DFT results

Formula; Symmetry; Theory; Result
lutetium scandium sulfide LuScS3; Pmmn, No. 59; r²SCAN; cell volume (Z = 2) 229.1 Å³
intermetallic Ag9Cu; P2/m, No. 10; EAM (force field); "cell volume 166.8 Å³; number of formula units Z 1"
intermetallic HfMnAu6; C2/m, No. 12; HISS; "cell volume (16 atoms) 281.9 Å³; volume per atom 17.62 Å³"
Ge3Sn; P-3m1, No. 164; GFN1-xTB (tight binding); "cell volume 210.7 Å³; number of formula units Z 2"
Rb2UBr6; Fm-3m; r²SCAN; "cell volume 1343 Å³; number of formula units Z 4"
ordered In0.5Ga0.5N; Pmn2_1, No. 31; GFN1-xTB (tight binding); cell volume (8 atoms) 119.2 Å³
InB4P4Sb; I-4, No. 82; vdW-DF-cx; cell volume (20 atoms) 305.9 Å³
intermetallic TaW2; I4/mmm, No. 139; GGA-PBEsol; cell volume (6 atoms) 97.36 Å³
Lu3TiV7PO24; P1, No. 1; HSE; "cell volume 405.4 Å³; number of atoms in the cell 36"
intermetallic NiCu2Zn; P4/mmm, No. 123; MACE-MPA-0 (machine-learned potential); "cell volume 48.31 Å³; number of formula units Z 1; volume per atom 12.08 Å³"
ordered Mg0.25Cd0.25Hg0.5Se; Pm, No. 6; GGA-PBEsol; "cell volume 223.8 Å³; number of atoms in the cell 8; volume per atom 27.98 Å³"
AgAuIn4; Ama2; r²SCAN; "cell volume 1108 Å³; number of atoms in the cell 48; volume per atom 23.09 Å³"